Computed values

We ran r2SCAN with HSE06 band edges on Li incorporated on the Mg sublattice (Li(Mg)) in Zn2MgO3 [No. 44] (at the allowed chemical potentials that minimize its formation energy) (remark: further charges may be stable) and found that its formation energy with Fermi level at valence band top (charge 0) is 1.43 eV and its formation energy with Fermi level at valence band top (charge -1) is 2.32 eV. We ran r2SCAN with HSE06 band edges on Al on Si's site in La2Ti2SiO9 [C2/m] (in the growth that favours it most) and found that its formation energy with Fermi level at valence band top (charge 0) is 2.16 eV and its formation energy with Fermi level at valence band top (charge -1) is 3.10 eV. We ran r2SCAN+rVV10 with HSE06 band edges on O incorporated on the S sublattice (O(S)) in Bi2AsS2 [No. 12] (Wyckoff 4i, x = 0.33, y = 0, z = 0.42, growth conditions giving the defect its lowest formation energy) and found that its formation energy with Fermi level at valence band top (charge 0) is 0.62 eV, its formation energy with Fermi level at valence band top (charge -1) is 1.60 eV and its formation energy with Fermi level at valence band top (charge -2) is 2.54 eV. When a native O interstitial (O(i)) in BaGeTeO6 [No. 149] (at the allowed chemical potentials that minimize its formation energy) is calculated with r2SCAN with HSE06 band edges, the formation energy with Fermi level at valence band top (charge 0) is 2.80 eV, the formation energy with Fermi level at valence band top (charge -1) is 6.47 eV and the formation energy with Fermi level at valence band top (charge -2) is 11.56 eV.